The (101) surface of Fe3PtB2 in #2 was studied in DFT-r2SCAN, where its meta-GGA (r2SCAN) adsorption energy for *O equals -0.77 eV.

The (0001) surface of Sm2Co15Ga2 in #166 was studied in DFT-r2SCAN, where its meta-GGA (r2SCAN) adsorption energy for *O equals -2.075 eV.